Simulation summary

## I-42d CdSnAs2(100) on P-4m2 InGaSb2(001) [zincblende (100)], fit 3
r²SCAN+rVV10 results
remark: not checked against measurements
valence band lineup (CdSnAs₂ measured from InGaSb₂): -0.46 eV
conduction band lineup (CdSnAs₂ measured from InGaSb₂): -0.31 eV

## CaCoPdSi2 (I-4m2)
r²SCAN results
calculated band gap: 0.00 eV

## ordered KC₂N₂I₀.₅Br₀.₅ (C2/m)
LDA results
electron effective mass m*: 1.27 m_e

## ZnHfCl6 (P-31c)
r²SCAN+rVV10 shifted to the HSE06 gap results
n⊥c (λ = 589 nm): 1.94
RI at 589 nm (along c): 1.89

## FeS₂O₆ (P1̄)
r²SCAN+U results
electron effective mass m*: 8.30 m_e

## K6SI2Cl2 (C2/m)
r²SCAN+rVV10 results
formation energy per atom: -1.74 eV atom⁻¹

## C₂₂H₃₀CuN₄O₁₄S₂ (P1̄)
r²SCAN+rVV10 results
net spin moment: 0.01 μ_B/atom

## AmLi₈O₆ (R3̄)
r²SCAN results
principal EFG component Vzz at the O site: -0.78 ×10²¹ V/m²
quadrupole asymmetry parameter for oxygen: 0.71
size of the O NMR quadrupolar coupling CQ: 0.486 MHz
highest NQR transition frequency for O: 0.135 MHz